We ran r²SCAN on the (111) Ba1 Ge1 Pt1 surface (space group P213) (Pt termination above 3 Ge) and found that its work function is 3.79 eV.
When the (110) surface of Bi3PdO7 (space group C2221) (ending in 2 O over 2 O and 2 Bi) is calculated with r²SCAN, the work function is 6.10 eV.